| compound | symmetry | case | theory | remark | result |
|---|---|---|---|---|---|
| Cu0.375Zn0.625O | P6_3mc | randomly mixed alloy | r²SCAN | - | mixing energy 34.5 meV/atom; interaction parameter 0.294 eV per shared site; net spin moment 0.19 μB/atom; density 5.79 g/cm³; volume above Vegard's law 0.0 % |
| C13H11NNiO6 | P-1 | - | r2SCAN+rVV10 | - | quadrupole coupling size (Ni) 3.02 MHz; highest NQR line (Ni) 1.64 MHz |
| Ba2DySbO6 | Fm-3m | N on O's site | r2SCAN with HSE06 band edges | 4f levels left out | transition level above valence band (+1/0) 1.32 eV; transition level below conduction band (+1/0) 4.31 eV; transition level above valence band (0/-1) 2.23 eV; transition level below conduction band (0/-1) 3.40 eV |
| monoclinic potassium holmium yttrium telluride K2HoYTe4 | P2/m | - | r2SCAN+rVV10 | - | electron effective mass 0.51 m_e |
| rhombohedral scandium nitride Sc8N5 | R-3m | - | r²SCAN | - | phonon energy below which half of the resistivity at 77 K lies 27 meV |
| trigonal TaMoSe2Te2 | P3m1 | substitutional As impurity at the Te site (site 1 of 4), 1-in-12 replacement | HSE | doubtful: it includes the strain energy of another functional's geometry | substitution energy 0.89 eV |
| ZnBeSi2N4 | I-4 | Be vacancy | HSE | - | transition level above valence band (-1/-2) 1.75 eV; transition level below conduction band (-1/-2) 3.04 eV |
| melt-quenched amorphous Sn0.53Zn0.22Si0.15In0.1O1.73 | - | - | r2SCAN+rVV10 | a learned potential made the glass | Cahill-Pohl minimum thermal conductivity at 300 K 0.96 W/(m K); Cahill-Pohl minimum thermal conductivity at high temperature 1.1 W/(m K); longitudinal speed of sound 5.13 km/s; transverse speed of sound 2.66 km/s |